Computed values

| Compound | Symmetry | Theory | Result |
|---|---|---|---|
| LiBiOSe | #129 | HSE06+D3(BJ) | unit cell volume 133.3 Å³; number of formula units Z 2 |
| NaCuGaBO₄ | #82 | DFT-r2SCAN | unit cell volume (16 atoms) 160.6 Å³ |